DFT results

Task: estimate the r²SCAN+rVV10 result for melt-quenched amorphous Hf0.63Al0.37O1.81 (remark: a learned potential made the glass).
Answer: harmonic cV at 100 K 0.127 J/(g K), harmonic cV at 150 K 0.197 J/(g K), harmonic cV at 200 K 0.255 J/(g K), harmonic cV at 250 K 0.300 J/(g K), harmonic cV at room temperature 0.334 J/(g K) and harmonic cV at 400 K 0.379 J/(g K)

Q: What does r²SCAN+rVV10 give for amorphous Ti76Zn17Ta7 oxide (remark: a learned potential made the glass)?
A: The harmonic cV at 500 K is 0.703 J/(g K) and the harmonic cV at 600 K is 0.729 J/(g K).

Task: estimate the r²SCAN+rVV10 result for amorphous Si78B14Ca8 oxynitride with 78% N (remark: a learned potential made the glass).
Answer: harmonic cV at 100 K 0.187 J/(g K), harmonic cV at 150 K 0.338 J/(g K), harmonic cV at 200 K 0.477 J/(g K), harmonic cV at 250 K 0.600 J/(g K), harmonic cV at room temperature 0.705 J/(g K) and harmonic cV at 400 K 0.865 J/(g K)

Q: What does r²SCAN+rVV10 give for melt-quenched amorphous As0.38Se0.36Ge0.26 (remark: a learned potential made the glass)?
A: The harmonic cV at 500 K is 0.322 J/(g K) and the harmonic cV at 600 K is 0.324 J/(g K).

Task: estimate the r²SCAN+rVV10 result for amorphous Zr67Si33 oxide (remark: a learned potential made the glass).
Answer: harmonic cV at 100 K 0.195 J/(g K), harmonic cV at 150 K 0.306 J/(g K), harmonic cV at 200 K 0.394 J/(g K), harmonic cV at 250 K 0.461 J/(g K), harmonic cV at room temperature 0.513 J/(g K) and harmonic cV at 400 K 0.583 J/(g K)

Q: What does r²SCAN+rVV10 give for melt-quenched amorphous SiCNH (atomic ratio Si:C:N:H = 9:63:6:22, ρ = 2.760 g/cm³) (remark: a learned potential made the glass; the glass is under strong stress)?
A: The harmonic cV at 500 K is 1.27 J/(g K) and the harmonic cV at 600 K is 1.44 J/(g K).

Task: estimate the r²SCAN+rVV10 result for amorphous Ga50Hf50 oxide (remark: a learned potential made the glass).
Answer: harmonic cV at 100 K 0.143 J/(g K), harmonic cV at 150 K 0.212 J/(g K), harmonic cV at 200 K 0.267 J/(g K), harmonic cV at 250 K 0.308 J/(g K), harmonic cV at room temperature 0.339 J/(g K) and harmonic cV at 400 K 0.378 J/(g K)

Q: What does r²SCAN+rVV10 give for amorphous Hf90Nb10 oxide (remark: a learned potential made the glass)?
A: The harmonic cV at 500 K is 0.335 J/(g K) and the harmonic cV at 600 K is 0.346 J/(g K).

Q: What does r²SCAN+rVV10 give for melt-quenched amorphous Ta0.64Al0.19Hf0.17O2.23 (remark: a learned potential made the glass)?
A: The harmonic cV at 500 K is 0.376 J/(g K) and the harmonic cV at 600 K is 0.390 J/(g K).

Task: estimate the r²SCAN+rVV10 result for melt-quenched amorphous Te0.81In0.19 (remark: a learned potential made the glass).
Answer: harmonic cV at 100 K 0.169 J/(g K), harmonic cV at 150 K 0.184 J/(g K), harmonic cV at 200 K 0.190 J/(g K), harmonic cV at 250 K 0.194 J/(g K), harmonic cV at room temperature 0.195 J/(g K) and harmonic cV at 400 K 0.197 J/(g K)

Q: What does r²SCAN+rVV10 give for melt-quenched amorphous Hf0.73Al0.27O1.87 (remark: a learned potential made the glass)?
A: The harmonic cV at 500 K is 0.376 J/(g K) and the harmonic cV at 600 K is 0.390 J/(g K).

Task: estimate the r²SCAN+rVV10 result for melt-quenched amorphous indium zinc tin oxide (Zn/(In+Zn+Sn) = 0.32, Sn/(In+Zn+Sn) = 0.29) (remark: a learned potential made the glass).
Answer: harmonic cV at 500 K 0.454 J/(g K) and harmonic cV at 600 K 0.467 J/(g K)

Q: What does r²SCAN+rVV10 give for melt-quenched amorphous Ti0.88Bi0.12Ox (remark: a learned potential made the glass)?
A: The harmonic cV at 500 K is 0.662 J/(g K) and the harmonic cV at 600 K is 0.686 J/(g K).

Q: What does r²SCAN give for amorphous Ti70Ca24W6 (remark: a learned potential made the glass; the alloy has partly unmixed)?
A: The harmonic cV at 100 K is 0.294 J/(g K), the harmonic cV at 150 K is 0.369 J/(g K), the harmonic cV at 200 K is 0.405 J/(g K), the harmonic cV at 250 K is 0.423 J/(g K), the harmonic cV at room temperature is 0.434 J/(g K) and the harmonic cV at 400 K is 0.445 J/(g K).

Q: What does r²SCAN+rVV10 give for melt-quenched amorphous silicon yttrium oxynitride (Si0.69Y0.31O1.342N0.335) (remark: a learned potential made the glass)?
A: The harmonic cV at 500 K is 0.745 J/(g K) and the harmonic cV at 600 K is 0.787 J/(g K).

Task: estimate the r²SCAN+rVV10 result for amorphous La50Hf36Bi14 oxide (remark: a learned potential made the glass).
Answer: harmonic cV at 100 K 0.143 J/(g K), harmonic cV at 150 K 0.200 J/(g K), harmonic cV at 200 K 0.241 J/(g K), harmonic cV at 250 K 0.270 J/(g K), harmonic cV at room temperature 0.289 J/(g K) and harmonic cV at 400 K 0.313 J/(g K)

Task: estimate the r²SCAN result for amorphous Fe60P25Ni15 (remark: a learned potential made the glass).
Answer: harmonic cV at 500 K 0.478 J/(g K) and harmonic cV at 600 K 0.484 J/(g K)

Q: What does r²SCAN+rVV10 give for melt-quenched amorphous Ta0.87Ti0.13Ox (remark: a learned potential made the glass)?
A: The harmonic cV at 500 K is 0.371 J/(g K) and the harmonic cV at 600 K is 0.385 J/(g K).

Q: What does r²SCAN+rVV10 give for amorphous Bi56Ta44 oxide (remark: a learned potential made the glass)?
A: The harmonic cV at 500 K is 0.292 J/(g K) and the harmonic cV at 600 K is 0.301 J/(g K).

Q: What does r²SCAN+rVV10 give for melt-quenched amorphous Si0.89P0.11Ox (remark: a learned potential made the glass)?
A: The harmonic cV at 500 K is 0.966 J/(g K) and the harmonic cV at 600 K is 1.03 J/(g K).

Task: estimate the r²SCAN+rVV10 result for melt-quenched amorphous Si0.8Zn0.12P0.08Ox (remark: a learned potential made the glass; the cells have voids).
Answer: harmonic cV at 500 K 0.903 J/(g K) and harmonic cV at 600 K 0.962 J/(g K)

Q: What does r²SCAN+rVV10 give for melt-quenched amorphous Ti0.58Nb0.23Bi0.14Si0.05O2.04 (remark: a learned potential made the glass)?
A: The harmonic cV at 500 K is 0.596 J/(g K) and the harmonic cV at 600 K is 0.618 J/(g K).

Q: What does r²SCAN+rVV10 give for melt-quenched amorphous Si0.83Zn0.17Ox (remark: a learned potential made the glass; the cells have voids)?
A: The harmonic cV at 500 K is 0.880 J/(g K) and the harmonic cV at 600 K is 0.935 J/(g K).

Task: estimate the r²SCAN+rVV10 result for melt-quenched amorphous silicon aluminum oxynitride (Si0.69Al0.31O0.922N0.615) (remark: a learned potential made the glass).
Answer: harmonic cV at 100 K 0.206 J/(g K), harmonic cV at 150 K 0.365 J/(g K), harmonic cV at 200 K 0.507 J/(g K), harmonic cV at 250 K 0.628 J/(g K), harmonic cV at room temperature 0.729 J/(g K) and harmonic cV at 400 K 0.878 J/(g K)

Q: What does r²SCAN+rVV10 give for amorphous Si89B6Ca5 oxynitride with 68% N (remark: a learned potential made the glass)?
A: The harmonic cV at 500 K is 0.962 J/(g K) and the harmonic cV at 600 K is 1.03 J/(g K).

Q: What does r²SCAN+rVV10 give for melt-quenched amorphous Ta0.67La0.33O2.17 (remark: a learned potential made the glass)?
A: The harmonic cV at 100 K is 0.139 J/(g K), the harmonic cV at 150 K is 0.197 J/(g K), the harmonic cV at 200 K is 0.241 J/(g K), the harmonic cV at 250 K is 0.274 J/(g K), the harmonic cV at room temperature is 0.299 J/(g K) and the harmonic cV at 400 K is 0.331 J/(g K).

Task: estimate the r²SCAN result for a-Fe0.66Co0.14P0.1W0.1 (remark: a learned potential made the glass; some cells are partly ordered).
Answer: harmonic cV at 500 K 0.363 J/(g K) and harmonic cV at 600 K 0.366 J/(g K)

Q: What does r²SCAN+rVV10 give for melt-quenched amorphous Se0.63Si0.23Ge0.14 (remark: a learned potential made the glass)?
A: The harmonic cV at 100 K is 0.226 J/(g K), the harmonic cV at 150 K is 0.277 J/(g K), the harmonic cV at 200 K is 0.309 J/(g K), the harmonic cV at 250 K is 0.328 J/(g K), the harmonic cV at room temperature is 0.340 J/(g K) and the harmonic cV at 400 K is 0.355 J/(g K).

Q: What does r²SCAN+rVV10 give for melt-quenched amorphous Al0.54Si0.46O1.73 (remark: a learned potential made the glass)?
A: The harmonic cV at 100 K is 0.252 J/(g K), the harmonic cV at 150 K is 0.414 J/(g K), the harmonic cV at 200 K is 0.552 J/(g K), the harmonic cV at 250 K is 0.668 J/(g K), the harmonic cV at room temperature is 0.763 J/(g K) and the harmonic cV at 400 K is 0.902 J/(g K).

Task: estimate the r²SCAN+rVV10 result for amorphous Al84Si16 oxide (remark: a learned potential made the glass).
Answer: harmonic cV at 500 K 1.01 J/(g K) and harmonic cV at 600 K 1.06 J/(g K)

Q: What does r²SCAN+rVV10 give for melt-quenched amorphous indium tin oxide (Sn/(In+Sn) = 0.49) (remark: a learned potential made the glass)?
A: The harmonic cV at 100 K is 0.159 J/(g K), the harmonic cV at 150 K is 0.234 J/(g K), the harmonic cV at 200 K is 0.292 J/(g K), the harmonic cV at 250 K is 0.335 J/(g K), the harmonic cV at room temperature is 0.366 J/(g K) and the harmonic cV at 400 K is 0.405 J/(g K).

Task: estimate the r²SCAN result for a-Zr0.78Ni0.22 (remark: a learned potential made the glass).
Answer: harmonic cV at 500 K 0.292 J/(g K) and harmonic cV at 600 K 0.294 J/(g K)